{"compound": "KCaSbBr2Cl4", "space_group": "C2", "method": "HSE06", "unit-cell volume [Å³]": 620.9, "number of atoms in the cell": 18, "volume per atom [Å³]": 34.50}
{"compound": "CrUSe4", "space_group": "P2/m", "method": "r2SCAN+rVV10", "unit-cell volume (6 atoms) [Å³]": 153.2, "volume per atom [Å³]": 25.53}
{"compound": "Ba2TcH7", "space_group": "Cm", "method": "PET-OMat-S+D3(BJ) (machine-learned potential)", "unit-cell volume (Z = 2) [Å³]": 277.8}
{"compound": "η-Ti3N2", "method": "PET-OMat-S (machine-learned potential)", "unit-cell volume (hexagonal axes) [Å³]": 170.1, "number of formula units Z": 3}